CaRhSn2 in Cmcm
functional: DFT-r2SCAN
imaginary dielectric function ε2 (interband only) at 0.5 eV: 53
imaginary dielectric function ε2 (interband only) at 0.75 eV: 26
imaginary dielectric function ε2 (interband only) at 1 eV: 22
imaginary dielectric function ε2 (interband only) at 1.25 eV: 21
imaginary dielectric function ε2 (interband only) at 1.5 eV: 16
imaginary dielectric function ε2 (interband only) at 2 eV: 13

AlIrO4 in Cmmm
functional: DFT-r2SCAN
imaginary dielectric function ε2 (interband only) at 0.5 eV: 8.6
imaginary dielectric function ε2 (interband only) at 0.75 eV: 8.2
imaginary dielectric function ε2 (interband only) at 1 eV: 12
imaginary dielectric function ε2 (interband only) at 1.25 eV: 14
imaginary dielectric function ε2 (interband only) at 1.5 eV: 5.8
imaginary dielectric function ε2 (interband only) at 2 eV: 3.0

BaCuSb in P63/mmc
functional: r2SCAN+rVV10
imaginary dielectric function ε2 (interband only) at 3 eV: 8.1
imaginary dielectric function ε2 (interband only) at 5 eV: 8.2

Pt3Ge2Si2 in C2/m
functional: DFT-r2SCAN
imaginary dielectric function ε2 (interband only) at 3 eV: 13
imaginary dielectric function ε2 (interband only) at 5 eV: 8.7

CaIr2Sb2 in P4/nmm
functional: DFT-r2SCAN
imaginary dielectric function ε2 (interband only) at 3 eV: 7.6
imaginary dielectric function ε2 (interband only) at 5 eV: 8.0

MgRhTe in F-43m
functional: DFT-r2SCAN
imaginary dielectric function ε2 (interband only) at 0.5 eV: 26
imaginary dielectric function ε2 (interband only) at 0.75 eV: 6.7
imaginary dielectric function ε2 (interband only) at 1 eV: 3.9
imaginary dielectric function ε2 (interband only) at 1.25 eV: 2.7
imaginary dielectric function ε2 (interband only) at 1.5 eV: 2.0
imaginary dielectric function ε2 (interband only) at 2 eV: 5.2

PrCuSb2 in P4/nmm
functional: DFT-r2SCAN
imaginary dielectric function ε2 (interband only) at 3 eV: 17
imaginary dielectric function ε2 (interband only) at 5 eV: 8.2

Ti6Sn2Si in P-62m
functional: DFT-r2SCAN
imaginary dielectric function ε2 (interband only) at 3 eV: 16
imaginary dielectric function ε2 (interband only) at 5 eV: 12

Ca4ZnAl3 in Pmm2
functional: DFT-r2SCAN
imaginary dielectric function ε2 (interband only) at 3 eV: 5.5
imaginary dielectric function ε2 (interband only) at 5 eV: 5.0

Mg3In12Sn in P4/mmm
functional: DFT-r2SCAN
imaginary dielectric function ε2 (interband only) at 0.5 eV: 223
imaginary dielectric function ε2 (interband only) at 0.75 eV: 134
imaginary dielectric function ε2 (interband only) at 1 eV: 99
imaginary dielectric function ε2 (interband only) at 1.25 eV: 56
imaginary dielectric function ε2 (interband only) at 1.5 eV: 32
imaginary dielectric function ε2 (interband only) at 2 eV: 13

NiRu3Ga4 in Pmmm
functional: DFT-r2SCAN
imaginary dielectric function ε2 (interband only) at 0.5 eV: 48
imaginary dielectric function ε2 (interband only) at 0.75 eV: 30
imaginary dielectric function ε2 (interband only) at 1 eV: 19
imaginary dielectric function ε2 (interband only) at 1.25 eV: 13
imaginary dielectric function ε2 (interband only) at 1.5 eV: 15
imaginary dielectric function ε2 (interband only) at 2 eV: 15

La5Au4Zn in P4/mmm
functional: DFT-r2SCAN
imaginary dielectric function ε2 (interband only) at 3 eV: 4.6
imaginary dielectric function ε2 (interband only) at 5 eV: 9.1

YAg4In in F-43m
functional: DFT-r2SCAN
imaginary dielectric function ε2 (interband only) at 3 eV: 8.7
imaginary dielectric function ε2 (interband only) at 5 eV: 3.6

SrCu2In2 in C2/m
functional: DFT-r2SCAN
imaginary dielectric function ε2 (interband only) at 3 eV: 11
imaginary dielectric function ε2 (interband only) at 5 eV: 4.9

La4IrZn in F-43m
functional: DFT-r2SCAN
imaginary dielectric function ε2 (interband only) at 0.5 eV: 117
imaginary dielectric function ε2 (interband only) at 0.75 eV: 69
imaginary dielectric function ε2 (interband only) at 1 eV: 54
imaginary dielectric function ε2 (interband only) at 1.25 eV: 48
imaginary dielectric function ε2 (interband only) at 1.5 eV: 35
imaginary dielectric function ε2 (interband only) at 2 eV: 19

NiIr2Pd in R-3m
functional: DFT-r2SCAN
imaginary dielectric function ε2 (interband only) at 0.5 eV: 198
imaginary dielectric function ε2 (interband only) at 0.75 eV: 117
imaginary dielectric function ε2 (interband only) at 1 eV: 72
imaginary dielectric function ε2 (interband only) at 1.25 eV: 46
imaginary dielectric function ε2 (interband only) at 1.5 eV: 35
imaginary dielectric function ε2 (interband only) at 2 eV: 22

RhPd2Al2 in Cmmm
functional: DFT-r2SCAN
imaginary dielectric function ε2 (interband only) at 0.5 eV: 20
imaginary dielectric function ε2 (interband only) at 0.75 eV: 23
imaginary dielectric function ε2 (interband only) at 1 eV: 30
imaginary dielectric function ε2 (interband only) at 1.25 eV: 26
imaginary dielectric function ε2 (interband only) at 1.5 eV: 21
imaginary dielectric function ε2 (interband only) at 2 eV: 14

NiRuZnAl in Pmmm
functional: DFT-r2SCAN
imaginary dielectric function ε2 (interband only) at 3 eV: 12
imaginary dielectric function ε2 (interband only) at 5 eV: 5.5

CaPb in P4/mmm
functional: DFT-r2SCAN
imaginary dielectric function ε2 (interband only) at 3 eV: 9.2
imaginary dielectric function ε2 (interband only) at 5 eV: 5.9

Sc5ZrPt6 in Immm
functional: DFT-r2SCAN
imaginary dielectric function ε2 (interband only) at 0.5 eV: 27
imaginary dielectric function ε2 (interband only) at 0.75 eV: 10
imaginary dielectric function ε2 (interband only) at 1 eV: 8.5
imaginary dielectric function ε2 (interband only) at 1.25 eV: 11
imaginary dielectric function ε2 (interband only) at 1.5 eV: 9.4
imaginary dielectric function ε2 (interband only) at 2 eV: 7.3

SrLaSeS in R3m
functional: r2SCAN+rVV10
imaginary dielectric function ε2 (interband only) at 3 eV: 0.72
imaginary dielectric function ε2 (interband only) at 5 eV: 5.6

Y2Ni2B2CN in P4mm
functional: DFT-r2SCAN
imaginary dielectric function ε2 (interband only) at 3 eV: 8.6
imaginary dielectric function ε2 (interband only) at 5 eV: 4.9

Y5Cu4Ag in P4/mmm
functional: DFT-r2SCAN
imaginary dielectric function ε2 (interband only) at 3 eV: 6.1
imaginary dielectric function ε2 (interband only) at 5 eV: 7.9

PdAu4Zn in C2/m
functional: DFT-r2SCAN
imaginary dielectric function ε2 (interband only) at 0.5 eV: 44
imaginary dielectric function ε2 (interband only) at 0.75 eV: 19
imaginary dielectric function ε2 (interband only) at 1 eV: 9.3
imaginary dielectric function ε2 (interband only) at 1.25 eV: 10
imaginary dielectric function ε2 (interband only) at 1.5 eV: 9.6
imaginary dielectric function ε2 (interband only) at 2 eV: 10